Computed values

We ran r2SCAN+rVV10 with HSE06 band edges on N on Se's site in WSeS (P-6m2) (in the growth that favours it most) and found that its formation energy E_f of the defect with charge 0 for a Fermi level at the top of the valence band is 1.28 eV and its formation energy E_f of the defect with charge -1 for a Fermi level at the top of the valence band is 1.76 eV.

When trigonal TiMoSi2C4 (P3m1) (under 16 GPa) is calculated with r2SCAN, the volumetric strain is -6.598 %.

When triclinic C11H17N5S2 (P-1) is calculated with r2SCAN+rVV10, the modulus of elasticity in shear is 4.7 GPa, the tensile modulus is 12.5 GPa, the Poisson's ratio is 0.33, the ρ is 1.42 g cm⁻³, the bulk modulus under hydrostatic loading is 11.8 GPa and the universal anisotropy factor AU is 3.8.

We ran r2SCAN+rVV10 shifted to the HSE06 gap on hexagonal YAuS2 (P63/mmc) and found that its refractive index extrapolated to infinite wavelength is 2.34, its electronic dielectric constant is 5.50, its real part of the complex refractive index at 589 nm is 2.48, its long-wavelength refractive-index anisotropy is 0.315, its birefringence (λ = 589 nm) is 0.366 and its νd is 13.

When monoclinic Bi10O12(SeO4)3 (C2) is calculated with r2SCAN, the ρ is 7.86 g cm⁻³.

When trigonal CdThTeO6 (P-31c) is calculated with r2SCAN, the 4d-projected electron count per Cd site in the occupied bands is 9.9, the band center ε_4d − E_VBM of occupied Cd states is -6.07 eV, the 6d-projected electron count per Th site in the occupied bands is 1.3, the band center ε_6d − E_VBM of occupied Th states is -3.05 eV, the 5f-projected electron count per Th site in the occupied bands is 0.6 and the band center ε_5f − E_VBM of occupied Th states is -1.87 eV.

We ran HSE06 on a substitutional Zn impurity at the Ga site adjacent to a substitutional Zr impurity at the Ga site (Zn_Ga–Zr_Ga) in monoclinic Ga2O3 and found that its spin magnetic moment in the +1 charge state is 1 Bohr magnetons and its spin magnetic moment in the 0 charge state is 0 Bohr magnetons.

We ran r2SCAN+rVV10 on C12H14CoN4O5Se2 (P-1) and found that its 45 component of the elastic stiffness tensor in Voigt notation is 0.0 GPa, its 46 component of the elastic stiffness tensor in Voigt notation is -0.2 GPa and its 56 component of the elastic stiffness tensor in Voigt notation is 0.5 GPa.

When BaRh2Bi2 (P21/m) is calculated with r2SCAN+rVV10, the B0 is 86 GPa.

When a substitutional La impurity at the Ba site (La_Ba) in orthorhombic Ba2BiInSe5 (Cmc21) (Wyckoff position 4a (0, 0.11, 0)) is calculated with r2SCAN+rVV10 with HSE06 band edges, the (+/0) CTL above the VBM is 1.77 eV and the (+/0) CTL below the CBM is 0.01 eV.

When triclinic Zn2Ge2AsP2Sb (P1) is calculated with r2SCAN, the formation enthalpy is -0.18 eV per atom.

We ran r2SCAN on Ca5PdAu4 (P4/mmm) and found that its atomic volume is 23.1 Å^3/atom.

When Cu2MnSnTe4 (I-42m) (at 300 K) is calculated with r2SCAN+rVV10, the phonon thermal conductivity (κph) is 6.1 W/m-K, the lattice thermal conductivity κ_pure of isotopically pure material is 6.2 W/m-K, the lattice thermal conductivity of a polycrystal with 100 nm grains is 3.0 W/m-K, the phonon thermal diffusivity is 4.4 mm²/s, the CV per unit volume is 1.39 MJ/(m³ K) and the heat-capacity-weighted mean anharmonic linewidth relative to frequency (%) is 1.5.

When monoclinic TiRh2Al5 (Cm) (+1.6% [001] uniaxial strain, lateral dimensions fixed) is calculated with r2SCAN, the average nearest-neighbor distance is 2.561 Å, the minimum first-shell coordination distance d_min of Ti is 2.705 Å and the maximum first-shell bond length around titanium is 3.406 Å.

We ran r2SCAN on Y2Cu4ZnSi3 (P-4m2) and found that its 3p-projected electron count per Si site in the occupied bands is 3.4 and its centre of gravity of the occupied Si 3p states with respect to the Fermi energy is -3.28 eV.

We ran r2SCAN+rVV10 on rhombohedral NaAm3I8 (R-3m) and found that its DOS at the Fermi level (SOC included) is 1.45 per eV per atom.